Computed values

| compound | symmetry | system | method | remark | result |
|---|---|---|---|---|---|
| Pt₅Zn(110) surface | P4/mmm, #123 | 9.7 Å film | hybrid DFT (HSE06) | doubtful | N(E) within ~0.2 eV of EF 0.685 states/eV per atom |
| SrAu2(SO4)4 | Fddd | - | DFT (r2SCAN) | - | frequency of the strongest IR mode 866 cm-1; IR intensity of the most intense mode 4395 km/mol; total infrared absorption intensity 14666 km/mol; highest LO frequency of the IR-active modes 1357 cm-1 |
| TlMnCr₂O₈ | C2/m, #12 | - | r2SCAN+U | - | Curie-Weiss temperature θCW -1.1 K |
| K₃OI | Pm3̄m, #221 | native I interstitial | DD-RSH-CAM | - | (-1/0) acceptor level above the valence band 2.27 eV; (-1/0) acceptor level below the conduction band 1.97 eV |